DFT results

When Ru₃P₄ (Pm, monoclinic) is calculated with r2SCAN+rVV10, the net moment per formula unit is 0.00 μB.
When Sr2RuZnO6 (I4/m) is calculated with optB86b-vdW, the net moment per formula unit is 2.01 μB.
We ran HSE12s on Fe₃Pt₆MnNi₂ (C2/m, monoclinic) (remark: not the ground state) and found that its net moment per formula unit is 19.73 μB.
When BaLaSi₂ (Cmcm, orthorhombic) is calculated with r²SCAN, the net moment per formula unit is 0.00 μB.
We ran r²SCAN on LiZr₂GaAl₄ (P4/mmm, tetragonal) and found that its net moment per formula unit is 0.00 μB.
We ran PBE+U on Li₄VO₄ (Cmcm, orthorhombic) (remark: another spin order may be lower) and found that its net moment per formula unit is 1.00 μB.
We ran PBEsol on Nb2Mn3Si (R-3m) (remark: another spin order may be lower) and found that its net moment per formula unit is 2.68 μB.
We ran r²SCAN on SnNb₃O₆ (P6₃, hexagonal) and found that its net moment per formula unit is 0.00 μB.
We ran vdW-DF2 on Rh₃NiGa₂ (P-3m1, trigonal) and found that its net moment per formula unit is 1.39 μB.
When MgErNi₄ (F-43m, cubic) is calculated with r²SCAN (remark: other calculations of this phase find no net moment), the net moment per formula unit is 3.44 μB.
When La₂NiPdMn₂Ge₄ (C222, orthorhombic) is calculated with r²SCAN (remark: another spin order may be lower), the net moment per formula unit is 8.24 μB.
When Fe₆SnGe (P4/mmm, tetragonal) is calculated with r²SCAN, the net moment per formula unit is 15.84 μB.
We ran r2SCAN+U on VO₂F (Cmc2₁, orthorhombic) and found that its net moment per formula unit is 0.00 μB.
We ran r²SCAN on Mg₃V₂O₈ (Cmce, orthorhombic) and found that its net moment per formula unit is 0.00 μB.
When ZnCrF₆ (R-3, rhombohedral) is calculated with r2SCAN+U, the net moment per formula unit is 2.0 μB.
When CrCdO₆I (P-31m, trigonal) is calculated with MS-B86bl (remark: doubtful; another spin order may be lower), the net moment per formula unit is 1.03 μB.
When Li₆Nd(BO₃)₃ (P2₁/c, monoclinic) is calculated with r²SCAN (remark: 4f moments left out), the net moment per formula unit is 0.00 μB.
When RuCu₄Ag₄ (I4/mmm, tetragonal) is calculated with SOGGA11, the net moment per formula unit is 0.26 μB.
When GdB₃O₆ (C2/m, monoclinic) is calculated with r²SCAN, the net moment per formula unit is 0.00 μB.
We ran r2SCANh on Ti₂VO₆ (P4₂/m, tetragonal) and found that its net moment per formula unit is 0.00 μB.
When HfBeBi (Cmcm, orthorhombic) is calculated with r2SCAN+rVV10, the net moment per formula unit is 0.00 μB.
When Y₄ZnGa₃ (Im-3m, cubic) is calculated with r²SCAN, the net moment per formula unit is 0.00 μB.
When FeRh₄ (I4/m, tetragonal) is calculated with LDA (remark: not the ground state), the net moment per formula unit is 2.91 μB.
When Ta₅Fe (P4/mmm, tetragonal) is calculated with HSE06, the net moment per formula unit is 0.47 μB.
When Th₃Ti₂N₆ (I4/mmm, tetragonal) is calculated with PBEsol, the net moment per formula unit is 0.00 μB.
We ran r2SCAN+rVV10 on Cu3Sb (Fm-3m) and found that its net moment per formula unit is 0.00 μB.
We ran r²SCAN on Cu₃Be₈Zn (R3m, rhombohedral) and found that its net moment per formula unit is 0.00 μB.
When LiGaO₂ (Fd-3m, cubic) is calculated with r²SCAN, the net moment per formula unit is 0.00 μB.
We ran r²SCAN on Ag₂MnSiSe₄ (Pmn2₁, orthorhombic) and found that its net moment per formula unit is 0.00 μB.
We ran r2SCAN+rVV10 on Na₃SbTe₃ (P2₁3, cubic) and found that its net moment per formula unit is 0.00 μB.
When KNaLi₁₂S₇ (P4/nmm, tetragonal) is calculated with r2SCAN+rVV10, the net moment per formula unit is 0.00 μB.
We ran r²SCAN on Ni21Sb2P6 (Fm-3m) and found that its net moment per formula unit is 0.00 μB.